Computed values

Crystal, Space group, Method, Result
triclinic samarium gold oxide Sm₃AuO₆, "P1̄, triclinic", r2SCAN meta-GGA, volume of the unit cell 145.0 Å³; number of atoms in the cell 10
trigonal Ni-Pt-Cu-Al compound Ni₂PtCu₄Al₃, "P3m1, trigonal", SG4, volume of the unit cell 137.3 Å³; number of formula units Z 1
trigonal BeAlVSiO₄(PO₄), "P3, trigonal", r2SCAN+U, volume of the unit cell (Z = 1) 145.0 Å³
Hf2Ta2N3, I4/mmm, DFT (PBEsol), volume of the unit cell (Z = 2) 170.9 Å³